DFT results

Within DFT-r2SCAN, EuAsO₂Cl (space group P2₁/m) is found to have a saturation magnetisation μ_0M_s of 0.83 T. Within DFT-r2SCAN, YSc2ZrSb2 (space group I4mm) is found to have a saturation magnetisation μ_0M_s of 0.12 T and a spin polarization of the density of states at the Fermi level of 28 %. Within DFT-r2SCAN, Na₂Cu(SO₄)₂·2H₂O (space group P2₁/c) is found to have a saturation magnetisation μ_0M_s of 0.061 T. Within r2SCAN+rVV10, Rb₃Ce₃GeS₈ (space group R-3m) is found to have a saturation magnetisation μ_0M_s of 0.026 T and a spin polarization of the density of states at the Fermi level of 100 %. Ra₂EuUO₆ (space group P2₁/c) was studied in DFT-r2SCAN, where its saturation magnetisation μ_0M_s equals 0.46 T and its spin polarization of the density of states at the Fermi level equals 100 %. GdLu₇O₁₂ (space group I2₁2₁2₁) was studied in DFT-r2SCAN, where its saturation magnetisation μ_0M_s equals 0.29 T. Zr₂FeCo (space group Fm-3m) was studied in DFT-r2SCAN, where its saturation magnetisation μ_0M_s equals 0.23 T and its spin polarization of the density of states at the Fermi level equals 37 %. iron digermanide (FeGe₂) (space group P4/mmm) was studied in DFT-r2SCAN, where its saturation magnetisation μ_0M_s equals 0.47 T and its spin polarization of the density of states at the Fermi level equals -7 %.